Computed values

Within GW (G₀W₀@r2SCAN), Ba2CuWO6 [I4/mmm] is found to have a quasiparticle renormalization factor Z at the VBM of 0.68 and a quasi-particle pole strength at the conduction band bottom of 0.65.

EuMnRhGe2 [I-4m2] was studied in r2SCAN meta-GGA, where its average QTAIM charge of Eu equals 1.37 e, its average QTAIM charge of Mn equals 0.60 e, its average QTAIM charge of Rh equals -0.78 e and its average QTAIM charge of Ge equals -0.59 e.

Within r2SCAN+rVV10, orthorhombic TiSi (001) with a L12 Ni3Si (110) overlayer, lattice match 4 is found to have a work of separation of 4.13 J m⁻², a shortest nearest-neighbor distance across the interface of 2.15 Å and a junction contact potential of 0.307 eV.

Within r2SCAN meta-GGA, Ag2BeSiSe4 [I-4] (at 300 K) is found to have a lattice contribution to the thermal conductivity of 0.81 W/(m·K), a κ_lat without phonon-isotope scattering of 0.82 W/(m·K), a lattice contribution to the thermal conductivity with 100 nm grains of 0.70 W/(m·K), a phonon thermal diffusivity of 0.48 mm²/s, a ρc_v of 1.68 MJ/(m³ K) and a specific-heat-weighted anharmonic phonon linewidth in percent of frequency of 4.7.

the Ni2B (101)/Bi (0001) interface was studied in r2SCAN+rVV10, where its work of separation equals 1.93 J m⁻², its work of adhesion (limited to the metal's work of cohesion) equals 0.62 J m⁻², its Young's contact angle equals 0 ° and its interfacial distance equals 1.48 Å.

TbAuGe [P6_3mc] was studied in r2SCAN meta-GGA, where its plasma frequency equals 1.23 eV, its RMS Fermi velocity equals 2.96 ×10⁵ m/s, its electrical resistivity times electron MFP equals 140 ×10⁻¹⁶ Ω m², its lowest plasma frequency ωp equals 0.80 eV, its ħω_p (max) equals 1.39 eV and its ρλ along the most favorable axis equals 111 ×10⁻¹⁶ Ω m².

Within r2SCAN meta-GGA, CsBa2LaPt2Zn2C12 [P-3m1] is found to have a formation energy of -0.34 eV per atom.

Within HSE06 hybrid DFT, CsCl-type CsAu [Pm-3m] is found to have a high-frequency dielectric constant of 5.21, an index of refraction of 2.28, a refractive index anisotropy (Δn) of 0.000, an electronic zero-frequency reflectivity R(0) of 0.153 and an electronic contribution to the polarizability of 10.9 Å³ per formula unit.